We ran r²SCAN on a FeSbTe(001) slab (No. 14) (SbTe termination above 2 Fe) and found that its scalar surface stress ½ Tr f (positive if tensile) is -0.4 N/m.
We ran r²SCAN on an YScPd(100) slab (No. 62) (Y termination above Sc) and found that its scalar surface stress ½ Tr f (positive if tensile) is 2.2 N/m.
We ran r²SCAN on a (11$\bar{1}$) slab of YTaO$_{4}$ (yttrium tantalate) (No. 14) (O termination above O and O) and found that its scalar surface stress ½ Tr f (positive if tensile) is 1.3 N/m.
We ran r²SCAN on the (001) surface of MgNi2O4 (I41/amd) (ending in half a plane of Mg over 2 O) and found that its scalar surface stress ½ Tr f (positive if tensile) is 1.5 N/m.
When a GdSnO(100) slab (No. 129) (GdSnO termination above GdSnO) is calculated with r²SCAN, the scalar surface stress ½ Tr f (positive if tensile) is -0.7 N/m.
We ran r²SCAN on a BiScS$_{2}$(01$\bar{1}$2) slab (No. 166) (S termination above BiSc) and found that its scalar surface stress ½ Tr f (positive if tensile) is -0.4 N/m.
We ran r²SCAN on the (102) surface of SrHfPt (P4/nmm) (ending in Hf over Pt) and found that its scalar surface stress ½ Tr f (positive if tensile) is 0.9 N/m.
When the (101) facet of Rh2PrGe2 (I4/mmm) (terminated by half a plane of Pr over Rh) is calculated with r²SCAN, the scalar surface stress ½ Tr f (positive if tensile) is 0.4 N/m.
When a Rb$_{2}$GeS$_{3}$(001) slab (No. 12) (S termination above Rb) is calculated with r2SCAN+rVV10, the scalar surface stress ½ Tr f (positive if tensile) is 0.3 N/m.
When an YCr$_{2}$SiC(112) slab (No. 63) (Cr termination above Si) is calculated with r²SCAN, the scalar surface stress ½ Tr f (positive if tensile) is 0.6 N/m.
We ran r²SCAN on an Y$_{2}$Ni$_{2}$In(110) slab (No. 65) (Y termination above Ni) and found that its scalar surface stress ½ Tr f (positive if tensile) is 1.5 N/m.
When a La$_{2}$ZrS$_{5}$(100) slab (No. 62) (S termination above S and 2 La) is calculated with r²SCAN, the scalar surface stress ½ Tr f (positive if tensile) is 0.0 N/m.
When the (10-1) surface of SrRhSi2 (P21/m) (ending in Sr over Rh) is calculated with r²SCAN, the scalar surface stress ½ Tr f (positive if tensile) is 1.0 N/m.
We ran r²SCAN on a MnCo$_{4}$Ga$_{5}$(100) slab (No. 123) (a half-occupied layer of Ga termination above MnCo$_{4}$) and found that its scalar surface stress ½ Tr f (positive if tensile) is 2.1 N/m.
We ran r²SCAN on a D019 MoIr$_{3}$(10$\bar{1}$1) slab (MoIr termination above 2 Ir) and found that its scalar surface stress ½ Tr f (positive if tensile) is 3.9 N/m.
When the (111) surface of β1-Cu3Al (Fm-3m) (ending in half a plane of Cu over Cu and Al) is calculated with r²SCAN, the scalar surface stress ½ Tr f (positive if tensile) is 0.7 N/m.
When an YNiIn$_{2}$(001) slab (No. 63) (In termination above YNi) is calculated with r²SCAN, the scalar surface stress ½ Tr f (positive if tensile) is 2.0 N/m.
When the (0001) surface of SrCuSb (P63/mmc) (ending in half a plane of Sr over CuSb) is calculated with r2SCAN+rVV10, the scalar surface stress ½ Tr f (positive if tensile) is 0.1 N/m.
We ran r2SCAN+U on the (100) surface of Ca4Mn2O7 (Cmce) (ending in 2 O over 2 Ca) and found that its scalar surface stress ½ Tr f (positive if tensile) is 2.1 N/m.
When a HfNb$_{3}$O$_{6}$(21$\bar{3}$4) slab (No. 148) (HfNb$_{3}$O$_{6}$ termination above HfNb$_{3}$O$_{6}$) is calculated with r²SCAN, the scalar surface stress ½ Tr f (positive if tensile) is 1.5 N/m.
When a RuAl$_{2}$(001) slab (No. 139) (Al termination above Ru) is calculated with r²SCAN, the scalar surface stress ½ Tr f (positive if tensile) is 2.6 N/m.
We ran r²SCAN on a TbMgCo$_{4}$(110) slab (No. 216) (a half-occupied layer of Co termination above TbMgCo$_{2}$) and found that its scalar surface stress ½ Tr f (positive if tensile) is 1.7 N/m.
We ran r²SCAN on a Pd$_{3}$Se$_{2}$(01$\bar{1}$2) slab (No. 155) (a half-occupied layer of Se termination above Pd) and found that its scalar surface stress ½ Tr f (positive if tensile) is 0.4 N/m.
When a CsLuCdTe$_{3}$(010) slab (No. 63) (a half-occupied layer of Cs termination above 2 Te) is calculated with r2SCAN+rVV10, the scalar surface stress ½ Tr f (positive if tensile) is 0.0 N/m.